Simulation summary

formula  space group  functional  result
cubic SrSnO3  Pm-3m  PBE+D3(BJ)  unit cell volume (Z = 1) 69.56 Å³
BaLaPd2Sb2  P-3m1  r2SCAN meta-GGA  volume of the conventional unit cell 167.5 Å³; number of formula units Z 1
Nb₅W  C2/m, No. 12  HSE06 hybrid DFT  unit cell volume (12 atoms) 209.3 Å³
MoZn₆  Fm-3m, No. 225  r2SCAN meta-GGA  volume of the unit cell (Z = 4) 442.6 Å³; volume per atom 15.81 Å³
NaSeO2  P2/c  r²SCAN+rVV10  cell volume 243.8 Å³; number of atoms in the cell 16; volume per atom 15.24 Å³
ilmenite sodium niobate  -  r2SCAN meta-GGA  cell volume V (hexagonal axes, Z = 6) 384.0 Å³
As₄BaMg₄Sr  C2/m, No. 12  DFT-LDA  cell volume 495.3 Å³; number of formula units Z 2
BaNbS₃  P6₃/mmc, No. 194  r2SCAN meta-GGA  cell volume 237.2 Å³; number of formula units Z 2
Ag₄AuIn  P3m1, No. 156  r2SCAN meta-GGA  unit cell volume (6 atoms) 110.0 Å³; volume per atom 18.33 Å³
Ca₂CdCsO₄Rb  Cm, No. 8  DFT-LDA  cell volume V (Z = 2) 338.1 Å³; volume per atom 18.78 Å³
OP₂Si₂  Cmc2₁, No. 36  SevenNet-0+D3(BJ) (machine-learned potential)  conventional cell volume 350.5 Å³; number of formula units Z 4; volume per atom 17.53 Å³
FePd₂Pt  F-43m, No. 216  EAM (force field)  unit cell volume (Z = 4) 220.3 Å³
PdAuAgIn2  P3m1  PET-OMat-S (machine-learned potential)  unit cell volume (Z = 1) 103.9 Å³
lutetium oxysulfide  P-3m1, No. 164  MACE-MPA-0 (machine-learned potential)  unit cell volume (Z = 1) 76.51 Å³
NO₃PTi  Ama2, No. 40  r²SCAN+D4  unit-cell volume 257.3 Å³; number of atoms in the cell 24
Mg2Cd3S5  R-3m  DFT (PBEsol)  unit cell volume (hexagonal axes, 30 atoms) 564.4 Å³
BGa₂N₅Sc₂  Imm2, No. 44  DFT (PBEsol)  volume of the unit cell 223.6 Å³; number of atoms in the cell 20; volume per atom 11.18 Å³
Pd₉ScY₂  P4/mmm, No. 123  r2SCAN meta-GGA  cell volume V (Z = 1) 200.2 Å³; volume per atom 16.68 Å³
ordered W₀.₅Mo₀.₅STe  P3m1, No. 156  DFT-LDA  cell volume 120.4 Å³; number of atoms in the cell 6
Cd₄Se₂Te₃Zn  Imm2, No. 44  r²SCAN0  unit cell volume 618.0 Å³; number of formula units Z 2
OSeZr  P2₁3, No. 198  r2SCAN meta-GGA  volume of the unit cell 199.8 Å³; number of atoms in the cell 12
Al₃Ti₂  R-3m, No. 166  SevenNet-l3i5 (machine-learned potential)  volume of the conventional unit cell (hexagonal axes, 15 atoms) 252.9 Å³
CaHgTi2O6  Pmc21  r2SCAN meta-GGA  unit-cell volume 228.0 Å³; number of formula units Z 2; volume per atom 11.40 Å³
Al₂CuIr₂NiTi₂  P-4m2, No. 115  MS-PBEl  unit cell volume 109.9 Å³; number of formula units Z 1; volume per atom 13.74 Å³